crystal  space group  method  remark  result
Bi₄Ti₃Ca  Fmmm  r²SCAN  -  energy above hull 0.0 meV/atom; cohesive energy 3.62 eV/atom; states at Fermi level 0.34 per eV per atom; unenhanced Sommerfeld coefficient 6.40 mJ/(mol K²); density 8.68 g/cm³; formation energy with spin-orbit coupling -0.426 eV/atom
Sn₄CuPd  I4/mcm  r²SCAN  -  energy above hull 125 meV/atom; cohesive energy 3.55 eV/atom; states at Fermi level 0.36 per eV per atom; unenhanced Sommerfeld coefficient 5.04 mJ/(mol K²); density 8.39 g/cm³; formation energy with spin-orbit coupling -0.038 eV/atom
SnGa₂Pd₂Sc  P3̄m1  r²SCAN  -  energy above hull 117 meV/atom; cohesive energy 4.11 eV/atom; states at Fermi level 0.45 per eV per atom; unenhanced Sommerfeld coefficient 6.30 mJ/(mol K²); density 8.17 g/cm³; formation energy with spin-orbit coupling -0.582 eV/atom
Ni5Sn7  I4mm  r²SCAN  -  energy above hull 72 meV/atom; cohesive energy 3.94 eV/atom; states at Fermi level 0.35 per eV per atom; unenhanced Sommerfeld coefficient 9.7 mJ/(mol K²); density 8.58 g/cm³; formation energy with spin-orbit coupling -0.099 eV/atom
Ag5Al7  Pm  r²SCAN  -  energy above hull 43 meV/atom; cohesive energy 3.28 eV/atom; states at Fermi level 0.30 per eV per atom; unenhanced Sommerfeld coefficient 8.5 mJ/(mol K²); density 6.14 g/cm³
Ga₄PdRh₂La  R3̄m  r²SCAN  -  energy above hull 80 meV/atom; cohesive energy 4.51 eV/atom; states at Fermi level 0.43 per eV per atom; unenhanced Sommerfeld coefficient 8.16 mJ/(mol K²); density 8.62 g/cm³
CuTmSb₂  P4/nmm  r²SCAN  4f levels left out  energy above hull 16 meV/atom; states at Fermi level 0.30 per eV per atom; unenhanced Sommerfeld coefficient 2.80 mJ/(mol K²); density 8.91 g/cm³; formation energy with spin-orbit coupling -0.640 eV/atom
Zn₁₁IrCa  C2/m  r²SCAN  -  energy above hull 33 meV/atom; cohesive energy 2.17 eV/atom; states at Fermi level 0.36 per eV per atom; unenhanced Sommerfeld coefficient 11.0 mJ/(mol K²); density 7.89 g/cm³; formation energy with spin-orbit coupling -0.217 eV/atom